{"formula": "Ca₅Mn₄O₉", "sg": "Cm, no. 8", "xc": "r2SCAN+U", "vibrational entropy at 50 K [J/(mol K)]": 14, "vibrational entropy at 100 K [J/(mol K)]": 81, "vibrational entropy at 200 K [J/(mol K)]": 248, "vibrational entropy at 298 K [J/(mol K)]": 389, "vibrational entropy at 600 K [J/(mol K)]": 675, "vibrational entropy at 1000 K [J/(mol K)]": 898}
{"formula": "Ag₆TaVS₈", "sg": "P4̄m2, no. 115", "xc": "r2SCAN+rVV10", "vibrational entropy at 50 K [J/(mol K)]": 118, "vibrational entropy at 100 K [J/(mol K)]": 243, "vibrational entropy at 200 K [J/(mol K)]": 438, "vibrational entropy at 298 K [J/(mol K)]": 578, "vibrational entropy at 600 K [J/(mol K)]": 842, "vibrational entropy at 1000 K [J/(mol K)]": 1043}
{"formula": "SnMoO₄", "sg": "I4₁md, no. 109", "xc": "r2SCAN", "vibrational entropy at 50 K [J/(mol K)]": 4.2, "vibrational entropy at 100 K [J/(mol K)]": 20.4, "vibrational entropy at 200 K [J/(mol K)]": 63.6, "vibrational entropy at 298 K [J/(mol K)]": 103.8, "vibrational entropy at 600 K [J/(mol K)]": 193.2, "vibrational entropy at 1000 K [J/(mol K)]": 265.8}
{"formula": "Zn₂SnSiP₄", "sg": "I4̄, no. 82", "xc": "r2SCAN", "vibrational entropy at 50 K [J/(mol K)]": 18.4, "vibrational entropy at 100 K [J/(mol K)]": 61.6, "vibrational entropy at 200 K [J/(mol K)]": 144.0, "vibrational entropy at 298 K [J/(mol K)]": 208.0, "vibrational entropy at 600 K [J/(mol K)]": 336.8, "vibrational entropy at 1000 K [J/(mol K)]": 436.8}
{"formula": "AuSbO₄", "sg": "Cc, no. 9", "xc": "r2SCAN", "vibrational entropy at 50 K [J/(mol K)]": 7.8, "vibrational entropy at 100 K [J/(mol K)]": 30.6, "vibrational entropy at 200 K [J/(mol K)]": 78.6, "vibrational entropy at 298 K [J/(mol K)]": 119.4, "vibrational entropy at 600 K [J/(mol K)]": 208.2, "vibrational entropy at 1000 K [J/(mol K)]": 280.8}
{"formula": "B2 RuGa", "sg": "Pm-3m", "xc": "r2SCAN", "vibrational entropy at 50 K [J/(mol K)]": 5.0, "vibrational entropy at 100 K [J/(mol K)]": 20.4, "vibrational entropy at 200 K [J/(mol K)]": 47.0, "vibrational entropy at 298 K [J/(mol K)]": 65.2, "vibrational entropy at 600 K [J/(mol K)]": 99.0, "vibrational entropy at 1000 K [J/(mol K)]": 124.2}
{"formula": "SmOF", "sg": "Pnma, no. 62", "xc": "r2SCAN", "vibrational entropy at 50 K [J/(mol K)]": 6.0, "vibrational entropy at 100 K [J/(mol K)]": 21.0, "vibrational entropy at 200 K [J/(mol K)]": 51.0, "vibrational entropy at 298 K [J/(mol K)]": 74.4, "vibrational entropy at 600 K [J/(mol K)]": 121.8, "vibrational entropy at 1000 K [J/(mol K)]": 159.0}
{"formula": "CaAl2As2", "sg": "R-3m", "xc": "r2SCAN", "vibrational entropy at 50 K [J/(mol K)]": 11.0, "vibrational entropy at 100 K [J/(mol K)]": 43.0, "vibrational entropy at 200 K [J/(mol K)]": 103.0, "vibrational entropy at 298 K [J/(mol K)]": 146.5, "vibrational entropy at 600 K [J/(mol K)]": 229.0, "vibrational entropy at 1000 K [J/(mol K)]": 292.0}
{"formula": "Sc2CF2", "sg": "P-3m1", "xc": "r2SCAN+rVV10", "vibrational entropy at 50 K [J/(mol K)]": 3.0, "vibrational entropy at 100 K [J/(mol K)]": 16.5, "vibrational entropy at 200 K [J/(mol K)]": 57.0, "vibrational entropy at 298 K [J/(mol K)]": 93.0, "vibrational entropy at 600 K [J/(mol K)]": 170.0, "vibrational entropy at 1000 K [J/(mol K)]": 231.5}
{"formula": "V5Al2C3", "sg": "R-3m", "xc": "r2SCAN", "vibrational entropy at 50 K [J/(mol K)]": 3, "vibrational entropy at 100 K [J/(mol K)]": 23, "vibrational entropy at 200 K [J/(mol K)]": 91, "vibrational entropy at 298 K [J/(mol K)]": 156, "vibrational entropy at 600 K [J/(mol K)]": 303, "vibrational entropy at 1000 K [J/(mol K)]": 423}
{"formula": "Ca₂RhNbO₆", "sg": "P2₁/c, no. 14", "xc": "r2SCAN", "vibrational entropy at 50 K [J/(mol K)]": 7, "vibrational entropy at 100 K [J/(mol K)]": 38, "vibrational entropy at 200 K [J/(mol K)]": 118, "vibrational entropy at 298 K [J/(mol K)]": 188, "vibrational entropy at 600 K [J/(mol K)]": 339, "vibrational entropy at 1000 K [J/(mol K)]": 461}
{"formula": "PrInO₃", "sg": "Pnma, no. 62", "xc": "r2SCAN", "vibrational entropy at 50 K [J/(mol K)]": 9.0, "vibrational entropy at 100 K [J/(mol K)]": 32.0, "vibrational entropy at 200 K [J/(mol K)]": 79.0, "vibrational entropy at 298 K [J/(mol K)]": 116.5, "vibrational entropy at 600 K [J/(mol K)]": 195.0, "vibrational entropy at 1000 K [J/(mol K)]": 256.5}
{"formula": "OsTe2", "sg": "Pa-3", "xc": "r2SCAN", "vibrational entropy at 50 K [J/(mol K)]": 7.5, "vibrational entropy at 100 K [J/(mol K)]": 31.5, "vibrational entropy at 200 K [J/(mol K)]": 72.9, "vibrational entropy at 298 K [J/(mol K)]": 100.5, "vibrational entropy at 600 K [J/(mol K)]": 151.5, "vibrational entropy at 1000 K [J/(mol K)]": 189.3}
{"formula": "MgBr₂·2H₂O", "sg": "C2/m, no. 12", "xc": "r2SCAN+rVV10", "vibrational entropy at 50 K [J/(mol K)]": 26.1, "vibrational entropy at 100 K [J/(mol K)]": 69.3, "vibrational entropy at 200 K [J/(mol K)]": 143.1, "vibrational entropy at 298 K [J/(mol K)]": 198.0, "vibrational entropy at 600 K [J/(mol K)]": 311.4, "vibrational entropy at 1000 K [J/(mol K)]": 403.2}
{"formula": "LiDySe₂", "sg": "R3̄m, no. 166", "xc": "r2SCAN", "vibrational entropy at 50 K [J/(mol K)]": 17.6, "vibrational entropy at 100 K [J/(mol K)]": 55.2, "vibrational entropy at 200 K [J/(mol K)]": 112.8, "vibrational entropy at 298 K [J/(mol K)]": 150.4, "vibrational entropy at 600 K [J/(mol K)]": 218.4, "vibrational entropy at 1000 K [J/(mol K)]": 269.2}
{"formula": "Sr₂CuZnO₂Se₂", "sg": "P3m1, no. 156", "xc": "r2SCAN", "vibrational entropy at 50 K [J/(mol K)]": 32.0, "vibrational entropy at 100 K [J/(mol K)]": 94.4, "vibrational entropy at 200 K [J/(mol K)]": 193.6, "vibrational entropy at 298 K [J/(mol K)]": 263.2, "vibrational entropy at 600 K [J/(mol K)]": 395.2, "vibrational entropy at 1000 K [J/(mol K)]": 496.0}
{"formula": "Tl₂MnHf₂Se₆", "sg": "C2/m, no. 12", "xc": "r2SCAN+rVV10", "vibrational entropy at 50 K [J/(mol K)]": 96, "vibrational entropy at 100 K [J/(mol K)]": 217, "vibrational entropy at 200 K [J/(mol K)]": 383, "vibrational entropy at 298 K [J/(mol K)]": 487, "vibrational entropy at 600 K [J/(mol K)]": 675, "vibrational entropy at 1000 K [J/(mol K)]": 815}
{"formula": "La₄FeOS₆", "sg": "Cm, no. 8", "xc": "r2SCAN", "vibrational entropy at 50 K [J/(mol K)]": 49, "vibrational entropy at 100 K [J/(mol K)]": 138, "vibrational entropy at 200 K [J/(mol K)]": 289, "vibrational entropy at 298 K [J/(mol K)]": 395, "vibrational entropy at 600 K [J/(mol K)]": 595, "vibrational entropy at 1000 K [J/(mol K)]": 746}
{"formula": "HfSi₂O₆", "sg": "C2/c, no. 15", "xc": "r2SCAN", "vibrational entropy at 50 K [J/(mol K)]": 9.0, "vibrational entropy at 100 K [J/(mol K)]": 32.4, "vibrational entropy at 200 K [J/(mol K)]": 88.2, "vibrational entropy at 298 K [J/(mol K)]": 138.6, "vibrational entropy at 600 K [J/(mol K)]": 258.3, "vibrational entropy at 1000 K [J/(mol K)]": 361.8}
{"formula": "Zn₂GeSiN₄", "sg": "I4̄2m, no. 121", "xc": "r2SCAN", "vibrational entropy at 50 K [J/(mol K)]": 4.8, "vibrational entropy at 100 K [J/(mol K)]": 24.8, "vibrational entropy at 200 K [J/(mol K)]": 73.6, "vibrational entropy at 298 K [J/(mol K)]": 119.2, "vibrational entropy at 600 K [J/(mol K)]": 229.6, "vibrational entropy at 1000 K [J/(mol K)]": 324.0}
{"formula": "Ba₂AgSbO₆", "sg": "I4/m, no. 87", "xc": "r2SCAN", "vibrational entropy at 50 K [J/(mol K)]": 24, "vibrational entropy at 100 K [J/(mol K)]": 79, "vibrational entropy at 200 K [J/(mol K)]": 179, "vibrational entropy at 298 K [J/(mol K)]": 256, "vibrational entropy at 600 K [J/(mol K)]": 414, "vibrational entropy at 1000 K [J/(mol K)]": 537}
{"formula": "Ag₃SbSe₄", "sg": "Pmn2₁, no. 31", "xc": "r2SCAN+rVV10", "vibrational entropy at 50 K [J/(mol K)]": 89.6, "vibrational entropy at 100 K [J/(mol K)]": 180.0, "vibrational entropy at 200 K [J/(mol K)]": 299.2, "vibrational entropy at 298 K [J/(mol K)]": 375.2, "vibrational entropy at 600 K [J/(mol K)]": 512.0, "vibrational entropy at 1000 K [J/(mol K)]": 613.6}
{"formula": "CuMn₂(PO₄)₃", "sg": "P1̄, no. 2", "xc": "r2SCAN+U", "vibrational entropy at 50 K [J/(mol K)]": 20, "vibrational entropy at 100 K [J/(mol K)]": 70, "vibrational entropy at 200 K [J/(mol K)]": 187, "vibrational entropy at 298 K [J/(mol K)]": 290, "vibrational entropy at 600 K [J/(mol K)]": 531, "vibrational entropy at 1000 K [J/(mol K)]": 740}
{"formula": "CuMnIn₂Te₄", "sg": "I4̄2m, no. 121", "xc": "r2SCAN+rVV10", "vibrational entropy at 50 K [J/(mol K)]": 84.0, "vibrational entropy at 100 K [J/(mol K)]": 176.0, "vibrational entropy at 200 K [J/(mol K)]": 298.4, "vibrational entropy at 298 K [J/(mol K)]": 374.4, "vibrational entropy at 600 K [J/(mol K)]": 512.0, "vibrational entropy at 1000 K [J/(mol K)]": 613.6}